When AuB (P4/nmm) is calculated with HSE06, the conventional cell volume (Z = 2) is 48.98 Å³.

We ran PBE+U on Ho₂GdAl₂ (Pnnm) and found that its cell volume V (20 atoms) is 517.6 Å³.

We ran GFN1-xTB (tight binding) on Bi₂Se₃ (Pnma) and found that its unit cell volume is 503.0 Å³, its number of formula units Z is 4 and its volume per atom is 25.15 Å³.

When Ga₂SnBi₂ (I4/mmm) is calculated with PBEsol+D3, the conventional cell volume (10 atoms) is 247.6 Å³.

When La₄Se₇S (P1) is calculated with r²SCAN+rVV10, the cell volume is 306.5 Å³, the number of formula units Z is 1 and the volume per atom is 25.54 Å³.

We ran PET-OMat-S (machine-learned potential) on Hf₃Bi₂ (R-3m) and found that its cell volume V (hexagonal axes, 30 atoms) is 769.6 Å³.

When Ho3W2B10 (C2/m) is calculated with PBE, the conventional cell volume (30 atoms) is 308.1 Å³.

When HfO₂ (P4₂/nmc) is calculated with PBEsol, the unit cell volume is 65.54 Å³, the number of formula units Z is 2 and the volume per atom is 10.92 Å³.

When Na₄Mg₂Sn₆B₉N₉Se₁₆ (P3m1) is calculated with r²SCAN+rVV10, the cell volume is 880.4 Å³, the number of formula units Z is 1 and the volume per atom is 19.14 Å³.

When BaMg₂N₂ (P-3m1) is calculated with r2SCAN, the unit cell volume is 78.55 Å³ and the number of atoms in the cell is 5.

We ran SevenNet-0 (machine-learned potential) on Ga2AlAs3 (Imm2) and found that its unit cell volume is 284.4 Å³ and its number of formula units Z is 2.

When Zr2PSe2 (C2/m) is calculated with r²SCAN+D3(BJ), the unit-cell volume (10 atoms) is 222.4 Å³ and the volume per atom is 22.24 Å³.

We ran BEEF-vdW on Zr₄Ta₂Si₅ (C2/m) and found that its conventional cell volume is 433.2 Å³ and its number of atoms in the cell is 22.

We ran r2SCAN on Ba₂CaB₂Se₅S (P1) and found that its conventional cell volume (Z = 1) is 298.0 Å³ and its volume per atom is 27.09 Å³.

When gamma-InSe (R3m) is calculated with rev-vdW-DF2, the cell volume (hexagonal axes) is 365.0 Å³, the number of atoms in the cell is 12 and the volume per atom is 30.42 Å³.

When HfMo (Cmmm) is calculated with MACE-MPA-0 (machine-learned potential), the unit-cell volume (Z = 2) is 73.44 Å³ and the volume per atom is 18.36 Å³.

We ran PBE on Tb₃Mn₈In₄ (P6₃mc) and found that its unit cell volume (30 atoms) is 573.0 Å³.

We ran HSE06 on Zr₆In₃CAs₂ (Cm) and found that its volume of the unit cell (Z = 2) is 507.4 Å³.

We ran PBEsol on CuAl₃ (P6₃/mmc) and found that its cell volume V is 124.8 Å³ and its number of atoms in the cell is 8.

We ran PBEsol on LaPd₂As₂ (Fmmm) and found that its cell volume V is 379.8 Å³, its number of formula units Z is 4 and its volume per atom is 18.99 Å³.

When Rb₂Ta₄O₁₁ (P-3m1) is calculated with r2SCAN, the volume of the conventional unit cell (Z = 1) is 246.8 Å³.

When D019 Mn₃Ga is calculated with r2SCAN, the unit cell volume (Z = 2) is 115.1 Å³ and the volume per atom is 14.39 Å³.

When Bi2TeI (R-3m) is calculated with optB86b-vdW, the cell volume (hexagonal axes, 24 atoms) is 904.1 Å³.

We ran r²SCAN+D3(BJ) on ZnAs₂F₁₂ (P-1) and found that its unit-cell volume is 177.0 Å³ and its number of formula units Z is 1.